First-principles data

Within DFT (r2SCAN), monoclinic AgBi2NbO6 (silver bismuth niobium oxide) in No. 14 is found to have an E above hull of 51 meV/atom, a cohesion energy of 4.77 eV/atom, a D_calc of 8.06 g/cm3 and a formation energy E_f calculated with spin–orbit coupling (SOC) of -1.590 eV/atom.

monoclinic Ca3Ce2ZrP6 (calcium cerium zirconium phosphide) in No. 12 was studied in DFT (r2SCAN), where its E above hull equals 9 meV/atom, its cohesion energy equals 4.85 eV/atom and its D_calc equals 3.98 g/cm3.

Within DFT (r2SCAN), orthorhombic SrLu2O4 (strontium lutetium oxide) in No. 62 is found to have an E above hull of 0.0 meV/atom, a cohesion energy of 6.75 eV/atom and a D_calc of 8.56 g/cm3.

Within r2SCAN+U, monoclinic Pu2Br3F in No. 12 is found to have an E above hull of 22 meV/atom and a D_calc of 7.16 g/cm3.

Within DFT (r2SCAN), monoclinic Zn2Ge2AsP3 in No. 5 is found to have an E above hull of 4 meV/atom, a cohesion energy of 3.24 eV/atom and a D_calc of 4.49 g/cm3.

K3La2YS6 in C2/m was studied in r2SCAN+rVV10, where its E above hull equals 7 meV/atom, its cohesion energy equals 5.03 eV/atom and its D_calc equals 3.39 g/cm3.

orthorhombic Rb2GeP2 in No. 72 was studied in r2SCAN+rVV10, where its E above hull equals 0.0 meV/atom, its cohesion energy equals 3.06 eV/atom and its D_calc equals 3.34 g/cm3.

Within r2SCAN+rVV10, monoclinic C8H18N4O4 in No. 14 is found to have an E above hull of 417 meV/atom, a cohesion energy of 4.07 eV/atom and a D_calc of 1.46 g/cm3.

trigonal NaTl3Be2Cl8 (sodium thallium beryllium chloride) in No. 164 was studied in r2SCAN+rVV10, where its E above hull equals 21 meV/atom, its cohesion energy equals 3.47 eV/atom, its D_calc equals 4.47 g/cm3 and its formation energy E_f calculated with spin–orbit coupling (SOC) equals -1.538 eV/atom.

monoclinic Ca2MgWO6 (calcium magnesium tungsten oxide) in No. 12 was studied in DFT (r2SCAN), where its E above hull equals 19 meV/atom, its cohesion energy equals 6.08 eV/atom, its D_calc equals 5.49 g/cm3 and its formation energy E_f calculated with spin–orbit coupling (SOC) equals -2.988 eV/atom.

Within r2SCAN+U, orthorhombic TlNpF5 (thallium neptunium fluoride) in No. 71 is found to have an E above hull of 107 meV/atom and a D_calc of 5.23 g/cm3.

orthorhombic LiSbO3 in No. 52 was studied in DFT (r2SCAN), where its E above hull equals 0.0 meV/atom, its cohesion energy equals 4.38 eV/atom, its D_calc equals 5.42 g/cm3 and its formation energy E_f calculated with spin–orbit coupling (SOC) equals -1.845 eV/atom.

Within DFT (r2SCAN), hexagonal EuBe3O4 (europium beryllium oxide) in No. 190 is found to have an E above hull of 25 meV/atom, a cohesion energy of 6.08 eV/atom and a D_calc of 5.00 g/cm3.

Cs3AuF6 in P4/mnc was studied in DFT (r2SCAN), where its E above hull equals 15 meV/atom, its cohesion energy equals 3.38 eV/atom, its D_calc equals 5.23 g/cm3 and its formation energy E_f calculated with spin–orbit coupling (SOC) equals -2.319 eV/atom.

triclinic WTeSe3I in No. 2 was studied in r2SCAN+rVV10, where its E above hull equals 47 meV/atom, its cohesion energy equals 3.70 eV/atom, its D_calc equals 6.61 g/cm3 and its formation energy E_f calculated with spin–orbit coupling (SOC) equals -0.276 eV/atom.

Within r2SCAN+rVV10, tetragonal C12H36Br2P4Tc in No. 121 is found to have an E above hull of 39 meV/atom, a cohesion energy of 3.89 eV/atom and a D_calc of 1.78 g/cm3.